Calculated properties

Task: estimate the DFT (r2SCAN) result for Ba2LuReO6 (Fm-3m).
Answer: minimum rhenium–oxygen bond distance d_min 1.97 Å, minimum lutetium–oxygen bond distance d_min 2.19 Å and minimum barium–oxygen bond distance d_min 2.94 Å

Task: estimate the DFT (r2SCAN) result for Er5Au2Bi (I4/mcm).
Answer: minimum erbium–gold bond distance d_min 2.96 Å and minimum erbium–bismuth bond distance d_min 3.23 Å

Q: What does r²SCAN+rVV10 give for HgPo (Fm-3m)?
A: The minimum mercury–polonium bond distance d_min is 3.10 Å.

Q: What does r²SCAN+rVV10 give for SrPb5Se6 (C2/m)?
A: The minimum lead–selenium bond distance d_min is 3.07 Å and the minimum strontium–selenium bond distance d_min is 3.09 Å.

Q: What does r²SCAN+U give for RbCaUI6 (P-31c)?
A: The minimum calcium–iodine bond distance d_min is 3.14 Å, the minimum uranium–iodine bond distance d_min is 3.16 Å and the minimum rubidium–iodine bond distance d_min is 3.68 Å.

Task: estimate the DFT (r2SCAN) result for Rh2SnGe (P21/c).
Answer: minimum rhodium–germanium bond distance d_min 2.45 Å and minimum rhodium–tin bond distance d_min 2.68 Å

Q: What does r²SCAN+rVV10 give for KCuCl4 (P21/c)?
A: The minimum copper–chlorine bond distance d_min is 2.15 Å and the minimum potassium–chlorine bond distance d_min is 3.19 Å.

Task: estimate the r²SCAN+U result for MgInVO4 (P4_1).
Answer: minimum magnesium–oxygen bond distance d_min 2.00 Å, minimum vanadium–oxygen bond distance d_min 2.01 Å and minimum indium–oxygen bond distance d_min 2.16 Å

Q: What does r²SCAN+rVV10 give for C8H3BrS3 (P2_1/c)?
A: The minimum carbon–hydrogen bond distance d_min is 1.08 Å, the distance between nearest carbon atoms is 1.36 Å, the minimum carbon–sulfur bond distance d_min is 1.71 Å and the minimum carbon–bromine bond distance d_min is 1.89 Å.

Task: estimate the DFT (r2SCAN) result for LaY2Ni4Ga2 (C2/m).
Answer: minimum nickel–gallium bond distance d_min 2.43 Å, minimum lanthanum–nickel bond distance d_min 2.77 Å and minimum yttrium–nickel bond distance d_min 2.81 Å

Q: What does DFT (r2SCAN) give for CaHf(AsO4)2 (C2/m)?
A: The minimum arsenic–oxygen bond distance d_min is 1.64 Å, the minimum hafnium–oxygen bond distance d_min is 2.03 Å and the minimum calcium–oxygen bond distance d_min is 2.32 Å.

Q: What does DFT (r2SCAN) give for LaPt2Ga2 (I4/mmm)?
A: The minimum platinum–gallium bond distance d_min is 2.53 Å and the minimum lanthanum–platinum bond distance d_min is 3.32 Å.

Q: What does DFT (r2SCAN) give for MnRh4In3 (P4/mmm)?
A: The minimum manganese–rhodium bond distance d_min is 2.73 Å and the minimum rhodium–indium bond distance d_min is 2.73 Å.

Task: estimate the DFT (r2SCAN) result for Sc3Ag2Al (P4/mmm).
Answer: minimum scandium–silver bond distance d_min 2.91 Å and minimum scandium–aluminum bond distance d_min 2.94 Å

Q: What does r²SCAN+U+rVV10 give for KNaWBr6 (P-31c)?
A: The minimum tungsten–bromine bond distance d_min is 2.56 Å, the minimum sodium–bromine bond distance d_min is 2.92 Å and the minimum potassium–bromine bond distance d_min is 3.20 Å.

Task: estimate the DFT (r2SCAN) result for IrPtGe4 (I41/amd).
Answer: minimum iridium–germanium bond distance d_min 2.56 Å and minimum platinum–germanium bond distance d_min 2.60 Å

Q: What does DFT (r2SCAN) give for FrBiF6 (R-3)?
A: The minimum bismuth–fluorine bond distance d_min is 2.01 Å and the minimum francium–fluorine bond distance d_min is 3.17 Å.

Q: What does DFT (r2SCAN) give for cubic perovskite BaTiO3?
A: The minimum titanium–oxygen bond distance d_min is 2.00 Å and the minimum barium–oxygen bond distance d_min is 2.82 Å.

Task: estimate the DFT (r2SCAN) result for Ti3TaMn4 (Pmmm).
Answer: minimum titanium–manganese bond distance d_min 2.58 Å and minimum tantalum–manganese bond distance d_min 2.62 Å

Q: What does DFT (r2SCAN) give for PdPt7Cu4 (P-3m1)?
A: The minimum platinum–copper bond distance d_min is 2.63 Å and the distance between nearest palladium atoms is 2.72 Å.

Task: estimate the r²SCAN+rVV10 result for CsLaTiS4 (P2_12_12_1).
Answer: minimum titanium–sulfur bond distance d_min 2.24 Å, minimum lanthanum–sulfur bond distance d_min 2.93 Å and minimum cesium–sulfur bond distance d_min 3.47 Å

Q: What does DFT (r2SCAN) give for Sc6GaSn2 (P-62m)?
A: The minimum scandium–gallium bond distance d_min is 2.76 Å and the minimum scandium–tin bond distance d_min is 2.97 Å.

Q: What does DFT (r2SCAN) give for HfVAl6 (P4/mmm)?
A: The distance between nearest aluminum atoms is 2.71 Å, the minimum hafnium–aluminum bond distance d_min is 2.71 Å and the minimum vanadium–aluminum bond distance d_min is 2.71 Å.

Task: estimate the DFT (r2SCAN) result for Y4InN3 (P63/mmc).
Answer: minimum yttrium–nitrogen bond distance d_min 2.37 Å and minimum yttrium–indium bond distance d_min 3.32 Å